Computed values

HSE06 with spin–orbit coupling gives Hg₂CdSe₃ [Cc] an electron mass in the lightest direction of 0.038 m_e, an electron mass in the heaviest direction of 0.041 m_e, an electron density of states mass of 0.033 m_e and an effective density of conduction states at 300 K of 1.5e+17 per cm³.